{"formula": "Fe5Co4Al", "sg": "P4/mmm", "xc": "r2SCAN", "unit cell volume (20 atoms) [Å³]": 231.2, "volume per atom [Å³]": 11.56}
{"formula": "PbI2", "sg": "I41/amd", "xc": "r2SCAN+rVV10", "unit cell volume [Å³]": 520.8, "number of formula units Z": 4, "volume per atom [Å³]": 43.40}